LaScAu4In2 (space group R-3m) by DFT-PBEsol => density of states within about 0.4 eV of the Fermi level 0.442 states/eV per atom
MgPt2Ni (space group P4/mmm), AFM stacking of FM (100) layers by HSEsol => density of states within about 0.4 eV of the Fermi level 0.363 states/eV per atom, largest spin moment on one atom 1.007 μB
Ga6Sb5N (space group P31m) by DFT-PBEsol => density of states within about 0.4 eV of the Fermi level 0.092 states/eV per atom, energy of mixing from GaN and GaSb in the P63mc structure 114.0 meV/atom
Sr2AgHgBi2 (space group P3m1), (0001) plane strained biaxially by -0.75% by r²SCAN+rVV10+SOC => density of states within about 0.4 eV of the Fermi level 0.228 states/eV per atom
LaRu2In2B (space group P4/mmm), neutral La vacancy, 24-atom cell by DFT-HSE06 => density of states within about 0.4 eV of the Fermi level 0.345 states/eV per atom
Mo2Al (space group P-3m1) by DFT-r2SCAN => density of states within about 0.4 eV of the Fermi level 0.470 states/eV per atom
Sr2Zn4InAl3 (space group P-4m2) by DFT-HSE06 => density of states within about 0.4 eV of the Fermi level 0.324 states/eV per atom
SrMg2SnSi (space group I4mm), Ga substituting for Sn, 1 in 5 by DFT-PBEsol => density of states within about 0.4 eV of the Fermi level 0.362 states/eV per atom
Ta3W2 (space group I4/mmm) by DFT (LDA) => density of states within about 0.4 eV of the Fermi level 0.908 states/eV per atom
Sc2Ge3S3Te3 (space group R3m) by MS1 => density of states within about 0.4 eV of the Fermi level 0.216 states/eV per atom
La4Bi3Te (space group Fmmm) by rVV10 => density of states within about 0.4 eV of the Fermi level 0.386 states/eV per atom
Ta4GaB (space group P4/mcc) by DFT (LDA) => density of states within about 0.4 eV of the Fermi level 0.479 states/eV per atom